Computed values

MgNi5P (magnesium nickel phosphide) (P4/mmm)
functional: r2SCAN
unscreened Drude plasma frequency ħω_p: 3.42 eV
minimum principal-axis bare plasma energy ħω_p,min: 3.30 eV
energy of the lowest plasmon mode: 17.25 eV
plasmonic quality factor −ε1/ε2 at 633 nm: 0.42
absorptance averaged over the solar spectrum in the opaque limit: 38 %
luminous transmittance of a 10 nm thick film: 23 %

LaIr2P2 (I4/mmm)
functional: r2SCAN
unscreened Drude plasma frequency ħω_p: 5.69 eV
minimum principal-axis bare plasma energy ħω_p,min: 4.65 eV
energy of the lowest plasmon mode: 16.92 eV
plasmonic quality factor −ε1/ε2 at 633 nm: 0.15
absorptance averaged over the solar spectrum in the opaque limit: 43 %
luminous transmittance of a 10 nm thick film: 35 %

Ta6WAl intermetallic (Pm-3)
functional: r2SCAN
unscreened Drude plasma frequency ħω_p: 3.15 eV
energy of the lowest plasmon mode: 21.53 eV
plasmonic quality factor −ε1/ε2 at 633 nm: 0.26
absorptance averaged over the solar spectrum in the opaque limit: 35 %
luminous transmittance of a 10 nm thick film: 19 %
average interband ε₂ between 800 and 2500 nm: 68

SrPtSb (strontium platinum antimonide) (P6_3/mmc)
functional: r2SCAN+rVV10
unscreened Drude plasma frequency ħω_p: 4.63 eV
minimum principal-axis bare plasma energy ħω_p,min: 1.79 eV
energy of the lowest plasmon mode: 3.29 eV
photon-energy span of the clear window above the plasmon: 0.00 eV
plasmonic quality factor −ε1/ε2 at 633 nm: 0.69
absorptance averaged over the solar spectrum in the opaque limit: 51 %

ThCu2Si2 (I4/mmm)
functional: r2SCAN
unscreened Drude plasma frequency ħω_p: 3.72 eV
minimum principal-axis bare plasma energy ħω_p,min: 3.16 eV
energy of the lowest plasmon mode: 15.92 eV
absorptance averaged over the solar spectrum in the opaque limit: 46 %
luminous transmittance of a 10 nm thick film: 21 %
width of the energy range where the principal components of Re ε differ in sign: 0.00 eV

Y2RuGa (P4/mmm)
functional: r2SCAN
unscreened Drude plasma frequency ħω_p: 4.89 eV
minimum principal-axis bare plasma energy ħω_p,min: 4.69 eV
energy of the lowest plasmon mode: 13.03 eV
plasmonic quality factor −ε1/ε2 at 633 nm: 0.02
absorptance averaged over the solar spectrum in the opaque limit: 45 %
luminous transmittance of a 10 nm thick film: 26 %

HfTiN (hafnium titanium nitride) (P3m1)
functional: r2SCAN
unscreened Drude plasma frequency ħω_p: 3.86 eV
minimum principal-axis bare plasma energy ħω_p,min: 3.80 eV
energy of the lowest plasmon mode: 15.45 eV
absorptance averaged over the solar spectrum in the opaque limit: 50 %
luminous transmittance of a 10 nm thick film: 29 %
width of the energy range where the principal components of Re ε differ in sign: 0.00 eV

ScPd2Al intermetallic (P4/mmm)
functional: r2SCAN
unscreened Drude plasma frequency ħω_p: 6.04 eV
minimum principal-axis bare plasma energy ħω_p,min: 5.91 eV
energy of the lowest plasmon mode: 13.32 eV
plasmonic quality factor −ε1/ε2 at 633 nm: 0.84
absorptance averaged over the solar spectrum in the opaque limit: 38 %
luminous transmittance of a 10 nm thick film: 52 %